Simulation summary

Within r2SCAN+rVV10, RbLaIn<sub>2</sub>Cl<sub>6</sub> (space group R3) is found to have a formation energy from the elements of -1.9 eV per atom.
neptunium(IV) selenite (space group P2<sub>1</sub>/c) was studied in r2SCAN+U, where its formation energy from the elements equals -1.8 eV per atom.
Within r2SCAN, Nb<sub>2</sub>VO<sub>6</sub> (space group P4<sub>2</sub>/mnm) is found to have a formation energy from the elements of -2.8 eV per atom.
Within r2SCAN+rVV10, Cs<sub>2</sub>CdZn<sub>5</sub>O<sub>7</sub> (space group Pmn2<sub>1</sub>) is found to have a formation energy from the elements of -1.5 eV per atom.
Na4Si2Te5 (space group P-1) was studied in r2SCAN+rVV10, where its formation energy from the elements equals -0.7 eV per atom.
Cu2STe (space group P-4m2) was studied in HSE06, where its formation energy from the elements equals -0.1 eV per atom.
RbCrGeSe<sub>3</sub> (space group P2<sub>1</sub>/m) was studied in r2SCAN+rVV10, where its formation energy from the elements equals -0.9 eV per atom.
Within BEEF-vdW, YHfZr (space group P3m1) is found to have a formation energy from the elements of 0.1 eV per atom.
Nb<sub>4</sub>Si (space group P4/nmm) was studied in r2SCAN, where its formation energy from the elements equals -0.3 eV per atom.
tetragonal Sr<sub>2</sub>CaWO<sub>6</sub> was studied in r2SCANh, where its formation energy from the elements equals -3.0 eV per atom.
Within r2SCAN, Pu<sub>2</sub>H<sub>3</sub>Cl (space group P-3m1) is found to have a formation energy from the elements of -1.0 eV per atom.
LaVP<sub>2</sub> (space group Pbcm) was studied in r2SCAN+rVV10, where its formation energy from the elements equals -1.3 eV per atom.
LaB<sub>3</sub>C<sub>3</sub> (space group Pm-3n) was studied in r2SCAN, where its formation energy from the elements equals -0.1 eV per atom.
Within r2SCAN, Y<sub>2</sub>Ti<sub>3</sub>O<sub>9</sub> (space group Pnma) is found to have a formation energy from the elements of -3.5 eV per atom.
CsRbOsO4 (space group I-4) was studied in r2SCAN+rVV10, where its formation energy from the elements equals -1.5 eV per atom.
Within PBEsol, RuSiTe4 (space group Pca21) (2 + 2 superlattice) is found to have a formation energy from the elements of -0.1 eV per atom.
Cs<sub>2</sub>RbPdO<sub>2</sub> (space group Pnnm) was studied in r2SCAN+rVV10, where its formation energy from the elements equals -1.0 eV per atom.
barium cuprate (space group P6<sub>3</sub>/mmc) was studied in r2SCAN, where its formation energy from the elements equals -1.7 eV per atom.
CaNi<sub>3</sub>Ga<sub>2</sub> (space group P6/mmm) was studied in r2SCAN, where its formation energy from the elements equals -0.5 eV per atom.
Cd3Zn2Se4Te (space group Imm2) was studied in SevenNet-l3i5 (machine-learned potential), where its formation energy from the elements equals -0.6 eV per atom.
Within OFR2, Cr<sub>8</sub>Ru (space group I4/mmm) (remark: doubtful: it includes the strain energy of another functional's geometry) is found to have a formation energy from the elements of 0.1 eV per atom.
Within r2SCAN, LiSrCaMg<sub>2</sub>ScN<sub>4</sub> (space group P2<sub>1</sub>/m) is found to have a formation energy from the elements of -1.1 eV per atom.
Within r2SCAN, ScMnCu<sub>4</sub>Al<sub>2</sub> (space group P4/mmm) is found to have a formation energy from the elements of -0.3 eV per atom.
Within r2SCAN, Nb<sub>4</sub>OsGe<sub>3</sub> (space group I4/mcm) is found to have a formation energy from the elements of -0.4 eV per atom.